DFT results

Calculations on La2PdSn (space group P4/mmm) with GAM yield a unit-cell volume (4 atoms) of 112.7 Å³. With PBE, we obtain for Tl4Ga4Se6TeS (space group Amm2) a unit cell volume of 892.2 Å³ and a number of formula units Z of 2. Calculations on Ga3AsBi2 (space group P3m1, trigonal) with HSE06 yield a unit cell volume of 173.4 Å³ and a number of atoms in the cell of 6. Calculations on TiSi5N8 (space group I-4, tetragonal) with r²SCAN yield a unit cell volume (Z = 2) of 281.4 Å³ and a volume per atom of 10.05 Å³.